Calculated properties

PBEsol run on Al1 Ca1 H1 Si1 [P3m1], ε_biax = -1% in the (0001) plane (remark: doubtful: the gap is so narrow that the bands may be inverted) finished: me* = 0.27 m_e
PBE run on N2 Ta1 W1 [P3m1] finished: average DOS within approximately ±0.2 eV of the Fermi level = 0.758 states/eV per atom, Fermi velocity averaged over the Fermi surface = 2.587 10⁵ m/s